ordered NiGe0.5Si0.5 (Pmc2_1) was studied in r²SCAN, where its average volume per atom equals 12.6 Å^3/atom.

tetragonal CaTiO3 perovskite (-2.25% strain along the [001] axis, no transverse cell relaxation) was studied in PET-OMat-S (machine-learned potential), where its E_strain equals 7.050 meV/atom and its stress along the uniaxial loading direction (positive for tension) equals -9.016 GPa.

Within PET-OMat-S (machine-learned potential), Sr2Se3 (I4_1md) (pressure: 2 GPa) is found to have a softest optical mode frequency at q = 0 (negative if unstable) of 27.80 1/cm.

Ni migration by the vacancy mechanism in Ni7Pd5 (C2/m) (path: the easiest) was studied in r²SCAN on a learned potential's paths, where its diffusion barrier equals 0.81 eV.